DFT results

Q: What does HSE06@PBE give for KHgTe in No. 12?
A: The theoretical band gap E$_{g}$ is 0.9 eV.